Calculated properties

r²SCAN predicts that InAl2NAs2 in Cm (at 12 GPa) has a longest distance from N to its first shell of neighbours of 2.164 Å and a change in volume of -10.15 %.
r2SCAN+D3(BJ) predicts that C6H2Br2N2O in P212121 (at 1 GPa) has a longest distance from N to its first shell of neighbours of 1.365 Å and a change in volume of -6.951 %.